First-principles data

Calculations on PdPt2AsTe (space group P21/m, No. 11) with HSE06 yield a density of states N(E) averaged over approximately E_F ± 0.2 eV of 0.322 states/eV per atom.
Calculations on LaSi2Al2 (space group I4/mmm, No. 139) with PBEsol yield a density of states N(E) averaged over approximately E_F ± 0.2 eV of 0.532 states/eV per atom, a polarization-averaged intraband plasma energy of 5.661 eV, a free-carrier plasma energy in the ab plane of 4.731 eV, a Drude plasma energy ħω_p along the c axis of 7.168 eV, a ρ × λ (directional average) of 10.52 10⁻¹⁶ Ω m² and a resistivity–mean free path product in the basal plane of 14.72 10⁻¹⁶ Ω m².
Calculations on RhPt2Cu4Ni (space group I4/mmm, No. 139) (-0.5% biaxial strain parallel to (001)) with r²SCAN+SOC yield a density of states N(E) averaged over approximately E_F ± 0.2 eV of 1.210 states/eV per atom, an E_strain of 0.380 meV/atom and a mean in-plane normal stress in the tension-positive convention of -0.854 GPa.
With PBEsol, we obtain for CaAuLi (space group Imm2, No. 44) (at a pressure of 4.5 GPa) a density of states N(E) averaged over approximately E_F ± 0.2 eV of 0.465 states/eV per atom.
With PBEsol, we obtain for TaPt2 (space group Immm, No. 71) (at a pressure of 3 GPa) a density of states N(E) averaged over approximately E_F ± 0.2 eV of 0.498 states/eV per atom and an average Fermi velocity of 6.321 10⁵ m/s.
Calculations on V2Pb (space group I4/mmm, No. 139) (cell parameters taken from Ta2Pb) with LDA yield a density of states N(E) averaged over approximately E_F ± 0.2 eV of 0.842 states/eV per atom and an average Fermi velocity of 2.753 10⁵ m/s.
Calculations on SrCuAsF (space group P4/nmm) with HSEsol yield a density of states N(E) averaged over approximately E_F ± 0.2 eV of 0.292 states/eV per atom.
Calculations on Ti3Pd5 (space group P4/mmm, No. 123) (+2.4% uniaxial strain parallel to [100]) with r²SCAN yield a density of states N(E) averaged over approximately E_F ± 0.2 eV of 0.649 states/eV per atom, an E_strain of 1.488 meV/atom and an applied uniaxial stress (σ > 0 for tension) of 1.089 GPa.